Computed values

1. ordered Mg$_{0.5}$Cd$_{0.5}$S [P$\bar{4}$m2]: BLYP cell volume (4 atoms) 102.1 Å³
2. Ca6SnGeO2 [Fm-3m]: SevenNet-0 (machine-learned potential) conventional cell volume 880.2 Å³, number of formula units Z 4
3. Cs2ZnCl2Br2 [I4/mmm]: DFT-HSE06 unit-cell volume 477.0 Å³, number of formula units Z 2
4. Ge$_2$BC$_2$ [I4/mmm]: DFT-PBEsol cell volume V 118.5 Å³, number of atoms in the cell 10, volume per atom 11.85 Å³
5. LiCd5O3F5 [R3m]: SevenNet-0 (machine-learned potential) volume of the conventional unit cell (hexagonal axes, Z = 3) 658.4 Å³, volume per atom 15.68 Å³
6. alpha-Sr$_2$VO$_4$: DFT-r2SCAN cell volume 182.9 Å³, number of formula units Z 2
7. In2Al5N4As3 [R3m]: DFT-r2SCAN conventional cell volume (hexagonal axes) 677.5 Å³, number of atoms in the cell 42
8. ScNiSn [P$\bar{6}$2m]: r2SCAN+rVV10 unit-cell volume (9 atoms) 156.2 Å³